First-principles data

Task: estimate the r2SCAN+rVV10 result for La3GaSb (P21/m).
Answer: magnetisation 0.11 T and spin polarisation at Fermi level 23 %

Task: estimate the r2SCAN with HSE06 band edges result for a v_Se center in Ga2 Se4 Zn1 (P4̄2m) (remark: further charges may be stable).
Answer: zero phonon line (hole capture at charge +1) 1.17 eV, relaxation energy (hole capture at charge +1) 0.93 eV, mean phonon energy (hole capture at charge +1) 15 meV, lower bound on the Huang Rhys factor (hole capture at charge +1) 61.8 and classical barrier to nonradiative capture (hole capture at charge +1) 0.02 eV

Q: What does r2SCAN+rVV10 give for Ge1 S3 Tl2 (P1̄)?
A: The gap slope with pressure is -131 meV/GPa, the calculated gap slope with log volume is 2.79 eV, the calculated least direct gap slope with log volume is 3.62 eV and the hydrostatic bulk modulus is 21.2 GPa.

Q: What does DFT (r2SCAN) give for Cu3 Ni2 Sr1 (Cmcm)?
A: The width of hyperbolic range is 0.00 eV and the mean interband ε2 from 800 to 2500 nm is 35.

Q: What does r2SCAN+rVV10 give for Au2 F8 Li1 (C2/m)?
A: The hole mass (at 3° from a) is 3.9 m_e, the hole mass (along b) is 4.8 m_e and the hole mass (at 3° from the normal to the ab plane) is 18 m_e.

Q: What does r2SCAN+rVV10 give for Ca1 La2 Te4 (R3̄m)?
A: The volume is 37.5 Å³ per atom.

Task: estimate the r2SCAN+D4 result for H2 I2 La1 N1 (Cmcm).
Answer: density 4.49 g/cm³

Task: estimate the r2SCAN+rVV10 result for NiTeSe4 (P-1) (on the lattice of PtTeSe4).
Answer: lowest optical phonon at the zone centre (negative if imaginary) 64.82 cm⁻¹

Q: What does r2SCAN+rVV10 give for Ag1 Rb2 Ta1 Te4 (Fddd)?
A: The density is 5.32 g/cm³ and the cohesive energy is 3.63 eV/atom.

Q: What does PET-MAD-S 1.6 (machine-learned potential) give for Al2 Ga3 In3 N8 (P3m1)?
A: The volume is 12.7 Å³ per atom.

Task: estimate the DFT (r2SCAN) result for Mg6 N1 Si2 (Fm3̄m).
Answer: reflectance (450 nm) 61 %, reflectance (550 nm) 54 %, reflectance (633 nm) 57 % and reflectance (650 nm) 55 %

Task: estimate the DFT (r2SCAN) result for orthorhombic perovskite KCdF₃.
Answer: mean phonon frequency (K) 121 cm-1, mean phonon frequency (Cd) 144 cm-1 and mean phonon frequency (F) 227 cm-1

Task: estimate the DFT (r2SCAN) result for Ga2 Se1 Te3 Zn1 (P1).
Answer: shear modulus (Hill average) 23.32 GPa, Young's modulus (Hill average) 57.86 GPa, highest zone-centre vibration of the computed cell 231.3 cm⁻¹, Poisson's ratio (Hill average) 0.241, longitudinal speed of sound in a polycrystal 3.535 km/s and transverse speed of sound in a polycrystal 2.066 km/s

Task: estimate the DFT (r2SCAN) result for Nb12 Pt1 Sn3 (Pmmm).
Answer: interband ε2 (0.5 eV) 110, interband ε2 (0.75 eV) 74, interband ε2 (1 eV) 51, interband ε2 (1.25 eV) 42, interband ε2 (1.5 eV) 36 and interband ε2 (2 eV) 30

Task: estimate the DFT (r2SCAN) result for the 193Ir Mössbauer spectrum of LaZrTaIr2 (I-4m2).
Answer: isomer shift against Ir metal (Ir) 2.63 mm/s

Q: What does DFT (r2SCAN) give for Sc2Ni2Zn3 (C2/m)?
A: The mean Bader basin volume (Sc) is 11.4 Å³, the mean Bader basin volume (Ni) is 16.2 Å³ and the mean Bader basin volume (Zn) is 17.2 Å³.

Q: What does DFT (r2SCAN) give for trigonal Ti₂C (R3̄m)?
A: The density is 4.52 g/cm³, the cohesive energy is 6.39 eV/atom and the states at Fermi level is 0.674 per eV per atom.

Q: What does HSE06+SOC give for hole-type charge carriers in As6 Pt4 Sr1 (C2/c)?
A: The Seebeck coefficient at 600 K (doping 1e+18 per cm³) is 414 μV/K, the Seebeck coefficient at 600 K (doping 1e+19 per cm³) is 406 μV/K, the Seebeck coefficient at 600 K (doping 1e+20 per cm³) is 224 μV/K and the Seebeck coefficient at 600 K (doping 1e+21 per cm³) is 66 μV/K.

Q: What does DFT (r2SCAN) give for Ti2InN (P63/mmc)?
A: The calculated band gap is 0.00 eV.
In experiments on Ti2InN (P63/mmc), the band gap is 0 eV (Cr2AlC type, a metal, no gap).

Q: What does r2SCAN+rVV10 give for C₂₀H₁₂N₄S₂Se₂ (P2₁/c)?
A: The energy above hull is 264 meV/atom, the cohesive energy is 5.22 eV/atom and the density is 1.98 g/cm³.

Q: What does DFT (r2SCAN) give for Cr2 Ni1 Ru1 (P4/mmm)?
A: The electrons per atom (filled shells, Cr 3d) is 5.0, the band centre from the Fermi level (filled shells, Cr 3d) is -2.09 eV, the electrons per atom (filled shells, Ni 3d) is 8.8, the band centre from the Fermi level (filled shells, Ni 3d) is -2.14 eV, the electrons per atom (filled shells, Ru 4d) is 7.4 and the band centre from the Fermi level (filled shells, Ru 4d) is -2.81 eV.

Q: What does HLE17 give for a (001)-oriented Cu1 Pd2 Zr1 surface (Pmmn) (d_slab = 9.7 Å)?
A: The work function is 4.01 eV.

Q: What does PBEsol+DMFT at 600 K with a fixed double counting give for Ir1 V6 W5 (Immm)?
A: The magnetic ions' share of the states at the poorer edge of the gap by DMFT, taken as 0 if there is no gap or a wide band sets it is 0.00 %.

Q: What does r2SCAN+rVV10 give for R-3m PdCoO2(01-12) on Pmc21 ScAlN2(010) [wurtzite (10-10)] (remark: this method failed a lab check: work of separation)?
A: The work of separation is 1.69 J/m².